Calculated properties

We ran r2SCAN+rVV10 on P63/mmc Ti3Al(10-10)/Cmcm ZrSi2(001) and found that its work of separation is 3.69 J/m², its shortest distance across is 2.51 Å and its contact potential is -0.78 eV.

We ran r2SCAN+rVV10 on P6/mmm CoSn(0001) on Cmc21 MoP2(010) and found that its work of separation is 2.87 J/m², its shortest distance across is 2.09 Å and its contact potential is -0.199 eV.

We ran r2SCAN+rVV10 on Fm-3m Rh(100)/P-3m1 Ni2In3(10-10) and found that its work of separation is 3.77 J/m², its shortest distance across is 2.52 Å and its contact potential is 0.89 eV.

We ran r2SCAN+rVV10 on I4/mcm Ba3TiS5(001)/Fm-3m PbSe(100) and found that its work of separation is 0.62 J/m², its shortest distance across is 2.62 Å and its interface dipole is -1.85 eV.

When the La2SiO5(−101) (X1 oxyorthosilicate structure)–Fe(110) interface is calculated with r2SCAN+rVV10 (remark: this method failed a lab check: a work of adhesion's change between two substrates), the work of separation is 1.29 J/m², the work of adhesion (at most twice the metal's surface energy) is 1.29 J/m² and the contact angle is 123 degrees.

We ran r2SCAN+rVV10 on Im-3m W(100)/Fm-3m ZrN(100) and found that its work of separation is 6.32 J/m², its shortest distance across is 2.14 Å and its contact potential is 2.03 eV.

When I-42d AgGaTe2(101)/I-42d AgAlTe2(101), lattice match 2 is calculated with r2SCAN+rVV10, the work of separation is 0.92 J/m², the shortest distance across is 2.62 Å and the interface dipole is -0.16 eV.

When F-43m CuI(110)/I-42d CuAlTe2(110) is calculated with r2SCAN+rVV10, the work of separation is 0.723 J/m², the shortest distance across is 2.49 Å and the interface dipole is -0.279 eV.

When F-43m GaAs(110)/I-43d Bi4Si3O12(110) is calculated with r2SCAN+rVV10, the work of separation is 0.518 J/m², the shortest distance across is 1.84 Å and the interface dipole is 0.513 eV.

We ran r2SCAN+rVV10 on P21/m ZrS3(001)/I41/amd HfSiO4(101) and found that its work of separation is 0.49 J/m², its shortest distance across is 2.88 Å and its interface dipole is -0.45 eV.

When the GaN(11−20) (wurtzite structure)–Ag(001) interface is calculated with r2SCAN+rVV10 (remark: this method failed its lab check), the work of separation is 1.20 J/m², the work of adhesion (at most twice the metal's surface energy) is 1.20 J/m² and the contact angle is 94 degrees.

We ran r2SCAN+rVV10 on I-42m V3S(101)/P2/c InNbO4(010) (remark: this method failed a lab check: work of separation) and found that its work of separation is 2.44 J/m².